Task: estimate the r2SCAN+rVV10 result for Ni2Gd7Te2 [Imm2] (remark: the magnetic order is undecided).
Answer: total magnetic moment 54.95 μB/formula unit